Simulation summary

Task: estimate the r2SCAN+rVV10 result for tetragonal Ta2Si(101) on a monoclinic HfO2(111) substrate (remark: this method failed a lab check: work of separation).
Answer: work per unit area to separate the interface into two free surfaces 2.03 J m⁻²

Q: What does PET-OMat-S (machine-learned potential) give for Pd6CuAu2Zn3 in Cmmm?
A: The minimum optical phonon frequency ω_min at the Γ point (imaginary modes negative) is 62.16 1/cm.

Q: What does PET-OMat-S (machine-learned potential) give for Co7Al2 in P-3m1?
A: The incompressibility is 178 GPa.

Q: What does hybrid DFT (HSE06) give for ordered RhCd0.5Hg1.5 in Cmmm (uniaxially strained by +1.5% along [010])?
A: The N(E) within ~0.2 eV of E_F is 0.261 states/eV per atom, the ΔE vs. the undeformed cell is 1.193 meV/atom and the uniaxial stress σ (positive in tension) is 1.390 GPa.

Q: What does DFT (r2SCAN) give for Ba3Ti3PO8 in Cm (two dopants in close proximity)?
A: The minimum P–P separation is 2.283 angstrom.

Task: estimate the DFT (r2SCAN) result for SrPtO3 in Cmcm (at 300 K).
Answer: median group speed of heat-carrying modes in the direction of best heat conduction 2.6 km s⁻¹ and median relaxation time τ of the heat carriers in the direction of maximum thermal conductivity 16 ps

Q: What does hybrid DFT (HSE06) give for a tin–oxygen divacancy (V_Sn–V_O) in rutile SnO2 (remark: the host may rearrange around v_O–v_Sn(+1); v_O–v_Sn can rearrange into a lower defect)?
A: The metastable (0/+) charge transition level above the VBM is 1.84 eV and the metastable (0/+) charge transition level below the CBM is 1.00 eV.

Task: estimate the hybrid DFT (HSE06) result for NaO3 in P2_1 (remark: doubtful: it relaxed to a cell whose proportions differ from the given one's by over 8%).
Answer: minimum optical phonon frequency ω_min at the Γ point (imaginary modes negative) -363.4 1/cm